First-principles data

compound  symmetry  functional  surface energy γ [J/m2]
AgNb31N32 (100)  Pm-3m, #221  r2SCAN meta-GGA  0.99
Sc5TeSe5 (010)  C2/m, #12  r2SCAN meta-GGA  0.37